Computed values

Compound & Symmetry & System & Theory & Remark & Result \\
\hline
AgHg$_{2}$BS$_{4}$ & #31 & electrons as charge carriers & r²SCAN + spin-orbit coupling & - & Seebeck coefficient at 300 K (doping 1e+18 per cm³) -251 μV/K; Seebeck coefficient at 300 K (doping 1e+19 per cm³) -94 μV/K; Seebeck coefficient at 300 K (doping 1e+20 per cm³) -27 μV/K \\
LaNb7O19 & P321 & electrons & HSE06 + spin-orbit coupling & - & Seebeck coefficient at 300 K (doping 1e+18 per cm³) -643 μV/K; Seebeck coefficient at 300 K (doping 1e+19 per cm³) -445 μV/K; Seebeck coefficient at 300 K (doping 1e+20 per cm³) -246 μV/K; Seebeck coefficient at 300 K (doping 1e+21 per cm³) -45 μV/K \\
Zn$_{2}$SnSiAs$_{4}$ & #121 & electrons as charge carriers & r²SCAN + spin-orbit coupling & The undoped crystal's own electrons and holes change the coefficient by 10 μV/K or more up to 10¹⁸ per cm³ at 600 K and up to 10¹⁹ at 900 K, and the second set's often at heavier doping and lower temperature too. Those values hang on the gap, and on giving electrons and holes the same relaxation time. r2SCAN usually makes a gap too narrow. HSE06 gives these bands a gap of 0.69 eV & Seebeck coefficient at 300 K (doping 1e+18 per cm³) -338 μV/K; Seebeck coefficient at 300 K (doping 1e+19 per cm³) -157 μV/K; Seebeck coefficient at 300 K (doping 1e+20 per cm³) -49 μV/K \\
half-Heusler ScNiBi & F-43m & holes & r²SCAN + spin-orbit coupling & The undoped crystal's own electrons and holes change the coefficient by 10 μV/K or more up to 10¹⁸ per cm³ at 300 K, up to 10²⁰ at 600 K and up to 10²⁰ at 900 K, and the second set's often at heavier doping and lower temperature too. Those values, of which some even have their sign reversed, hang on the gap, and on giving electrons and holes the same relaxation time. HSE06 gives these bands a gap of 0.18 eV & Seebeck coefficient at 300 K (doping 1e+18 per cm³) 240 μV/K; Seebeck coefficient at 300 K (doping 1e+19 per cm³) 288 μV/K; Seebeck coefficient at 300 K (doping 1e+20 per cm³) 121 μV/K; Seebeck coefficient at 300 K (doping 1e+21 per cm³) 31 μV/K \\
tin(II) chloride phosphate & #40 & mobile holes (h⁺) & r²SCAN + spin-orbit coupling & - & Seebeck coefficient at 300 K (doping 1e+18 per cm³) 470 μV/K; Seebeck coefficient at 300 K (doping 1e+19 per cm³) 278 μV/K; Seebeck coefficient at 300 K (doping 1e+20 per cm³) 133 μV/K; Seebeck coefficient at 300 K (doping 1e+21 per cm³) 54 μV/K \\
SrSiTeO6 & P312 & electrons & r²SCAN + spin-orbit coupling & - & Seebeck coefficient at 300 K (doping 1e+18 per cm³) -421 μV/K; Seebeck coefficient at 300 K (doping 1e+19 per cm³) -230 μV/K; Seebeck coefficient at 300 K (doping 1e+20 per cm³) -79 μV/K; Seebeck coefficient at 300 K (doping 1e+21 per cm³) -20 μV/K \\
Zr2Ni2AlSb & I-42d & holes & HSE06 + spin-orbit coupling & - & Seebeck coefficient at 300 K (doping 1e+18 per cm³) 665 μV/K; Seebeck coefficient at 300 K (doping 1e+19 per cm³) 468 μV/K; Seebeck coefficient at 300 K (doping 1e+20 per cm³) 284 μV/K; Seebeck coefficient at 300 K (doping 1e+21 per cm³) 133 μV/K \\
Ag$_{2}$AsPSe$_{4}$ & #1 & electrons as charge carriers & HSE06 + spin-orbit coupling & - & Seebeck coefficient at 300 K (doping 1e+18 per cm³) -466 μV/K; Seebeck coefficient at 300 K (doping 1e+19 per cm³) -282 μV/K; Seebeck coefficient at 300 K (doping 1e+20 per cm³) -155 μV/K; Seebeck coefficient at 300 K (doping 1e+21 per cm³) -63 μV/K \\